Task: estimate the r2SCAN result for BaFeTeO<sub>6</sub> in C2.
Answer: conventional cell volume (18 atoms) 267.5 Å³ and volume per atom 14.86 Å³

Task: estimate the r2SCAN result for CaPt<sub>2</sub>O<sub>4</sub> in P4<sub>2</sub>/mmc.
Answer: unit cell volume (14 atoms) 184.7 Å³

Q: What does PET-OMat-S+D3(BJ) (machine-learned potential) give for K<sub>2</sub>HfH<sub>6</sub> in P-62m?
A: The cell volume is 110.0 Å³ and the number of atoms in the cell is 9.

Q: What does LDA give for CsNO<sub>2</sub> in C2?
A: The volume of the unit cell is 178.0 Å³ and the number of formula units Z is 2.

Task: estimate the HSE12 result for Mo3Ir in Pm-3n.
Answer: unit cell volume (8 atoms) 120.3 Å³ and volume per atom 15.03 Å³

Task: estimate the PET-OMat-S (machine-learned potential) result for Al2Pt2RuCoTi2 in C222 (remark: doubtful: it relaxed to a cell whose proportions differ from the given one's by over 8%).
Answer: unit cell volume (Z = 2) 228.6 Å³

Q: What does r2SCAN+rVV10 give for HfNi<sub>4</sub>As<sub>4</sub> in P2<sub>1</sub>/m?
A: The volume of the conventional unit cell (18 atoms) is 260.8 Å³.

Q: What does AM05 give for cubic CaSiO<sub>3</sub> perovskite in Pm-3m?
A: The unit cell volume (5 atoms) is 46.10 Å³ and the volume per atom is 9.221 Å³.

Task: estimate the r2SCAN result for Ca<sub>2</sub>HgO<sub>3</sub> in Immm.
Answer: unit cell volume (Z = 2) 167.2 Å³

Task: estimate the r2SCAN result for K<sub>2</sub>TeI<sub>6</sub> in I4/m.
Answer: unit cell volume 780.8 Å³ and number of formula units Z 2

Task: estimate the PET-OMat-S (machine-learned potential) result for MnInCu2Se4 in I-42m, No. 121.
Answer: unit cell volume (16 atoms) 380.4 Å³ and volume per atom 23.77 Å³

Q: What does r2SCAN give for AgGaS<sub>2</sub> in P3m1?
A: The unit cell volume is 75.53 Å³ and the number of formula units Z is 1.

Task: estimate the PBE result for Ta2O5 in I4/mmm.
Answer: unit-cell volume (Z = 2) 268.1 Å³

Task: estimate the LDA result for Pb4SnSe5 in R-3m.
Answer: unit cell volume (hexagonal axes, 30 atoms) 802.8 Å³ and volume per atom 26.76 Å³

Q: What does PBEsol give for Be<sub>2</sub>Cu in Fd-3m?
A: The cell volume V (24 atoms) is 209.6 Å³.

Q: What does r2SCAN give for VFe<sub>3</sub>Si<sub>4</sub> in R3?
A: The conventional cell volume (hexagonal axes, 24 atoms) is 277.9 Å³.

Task: estimate the revPBE result for TiGe in F-43m.
Answer: unit cell volume (Z = 4) 206.4 Å³

Task: estimate the PET-OMat-S (machine-learned potential) result for Sn<sub>5</sub>Ge<sub>5</sub>Si<sub>2</sub> in Cm.
Answer: volume of the unit cell (Z = 2) 674.0 Å³

Q: What does r2SCAN give for RbNb<sub>2</sub>O<sub>5</sub> in Cmmm?
A: The unit cell volume (Z = 2) is 204.1 Å³.

Task: estimate the r2SCAN+U result for Ni<sub>2</sub>CoO<sub>4</sub> spinel in Fd-3m.
Answer: cell volume V 549.4 Å³ and number of formula units Z 8

Task: estimate the r2SCAN result for B2 RhMn.
Answer: cell volume V 27.69 Å³ and number of formula units Z 1

Q: What does MACE-MPA-0 (machine-learned potential) give for InPd4Sb3 in Imm2?
A: The unit cell volume is 335.3 Å³, the number of atoms in the cell is 16 and the volume per atom is 20.96 Å³.

Q: What does PBE give for La<sub>7</sub>Pt<sub>9</sub>Bi<sub>2</sub> in Cmmm?
A: The unit cell volume is 892.1 Å³, the number of atoms in the cell is 36 and the volume per atom is 24.78 Å³.

Q: What does r2SCAN+rVV10 give for LiLa2O2(PO4) in C2?
A: The cell volume V (20 atoms) is 266.2 Å³.